First-principles data

Compound  Symmetry  System  Theory  Remark  Result
Rb$_{5}$SiO$_{4}$(OH)  C2/m  mobile holes (h⁺)  r2SCAN with spin–orbit coupling  The holes are so heavy that they may hop rather than move in bands, which the calculation assumes  maximum power factor per unit relaxation time (PF/τ) at 300 K 4.0 ×10¹⁰ W/(m K² s); maximum power factor per unit relaxation time (PF/τ) at 600 K 3.5 ×10¹⁰ W/(m K² s); maximum power factor per unit relaxation time (PF/τ) at 900 K 2.8 ×10¹⁰ W/(m K² s)
SrPt$_{5}$Au$_{7}$ intermetallic  Imm2  -  r²SCAN  -  mean atomic volume 18.3 A^3/atom
Tl3SrMn2Cl9  P-3m1  -  r2SCAN+U+rVV10  -  centroid of the occupied Cl 3p PDOS (E$_{VBM}$ = 0) -1.89 eV
CdUBr6  C2/m  -  r2SCAN+rVV10  -  net spin moment 0.25 Bohr magnetons per atom